Simulation summary

* Ca3 In2 Te4 (R-3m, rhombohedral): r²SCAN conventional cell volume (hexagonal axes) 908.5 Å³, number of atoms in the cell 27
* O6 Pb1 Ti2 (P-31m, trigonal): HSEsol conventional cell volume 99.18 Å³, number of formula units Z 1
* Sr2SnPbSi (Pm): optB88-vdW conventional cell volume 161.8 Å³, number of formula units Z 1, volume per atom 32.35 Å³
* Ag1 Ga1 Hg2 Se4 (I-42m, tetragonal): PBEsol conventional cell volume (16 atoms) 424.1 Å³, volume per atom 26.51 Å³
* C14H10N2O4W (C2/c, monoclinic): r2SCAN+rVV10 conventional cell volume 1355 Å³, number of formula units Z 4, volume per atom 10.93 Å³
* Fe2 La2 O3 S2 (I4/mmm, tetragonal): PET-OMat-S (machine-learned potential) conventional cell volume (18 atoms) 304.6 Å³
* B2 Mo1 Nb1 (Amm2, orthorhombic): PBEsol conventional cell volume (Z = 2) 85.28 Å³, volume per atom 10.66 Å³
* Ca1 Cl1 In1 S1 (R3m, rhombohedral): r2SCAN+rVV10 conventional cell volume (hexagonal axes, Z = 3) 332.2 Å³, volume per atom 27.68 Å³
* spinel ZnCr2Se4: BEEF-vdW conventional cell volume 1220 Å³, number of atoms in the cell 56
* HfZrSe4 (P-4m2): LDA conventional cell volume 135.3 Å³, number of formula units Z 1, volume per atom 22.55 Å³
* Ag4 Al3 Cd2 (Amm2, orthorhombic): r²SCAN conventional cell volume (Z = 2) 316.4 Å³, volume per atom 17.58 Å³
* dibarium ferrite (Ba2Fe2O5) (P4/mmm, tetragonal): r²SCAN (remark: not the ground state) conventional cell volume (Z = 1) 128.3 Å³
* Be6 Cs1 P15 Si9 (C2/m, monoclinic): r2SCAN+rVV10 conventional cell volume 2252 Å³, number of atoms in the cell 124
* cubic SrSnO3 (Pm-3m): SCAN conventional cell volume 66.94 Å³, number of formula units Z 1, volume per atom 13.39 Å³
* CsCaBi (P63/mmc): r2SCAN+rVV10 conventional cell volume (6 atoms) 279.0 Å³
* I2 Se2 Sn3 (C2/m, monoclinic): r2SCAN+rVV10 conventional cell volume 478.3 Å³, number of formula units Z 2